Simulation summary

Rb2SeCl6 in Fm-3m was studied in r2SCAN+rVV10, where its max(⟨m_e*⟩, ⟨m_h*⟩) equals 2.27 mₑ and its heavier-to-lighter carrier mean effective mass ratio equals 4.12.